compound; symmetry; method; result
Cu2AuZn3; Cmmm; DFT (r2SCAN); "11 component of the elastic stiffness tensor in Voigt notation 176 GPa; 12 component of the elastic stiffness tensor in Voigt notation 96.7 GPa; 13 component of the elastic stiffness tensor in Voigt notation 131 GPa; 22 component of the elastic stiffness tensor in Voigt notation 172 GPa; 23 component of the elastic stiffness tensor in Voigt notation 128 GPa; 33 component of the elastic stiffness tensor in Voigt notation 147 GPa"
iron palladium platinum oxide FePdPt₂O₆; #65; r2SCAN+U; "44 component of the elastic stiffness tensor in Voigt notation 33.6 GPa; 55 component of the elastic stiffness tensor in Voigt notation 64.3 GPa; 66 component of the elastic stiffness tensor in Voigt notation 110 GPa"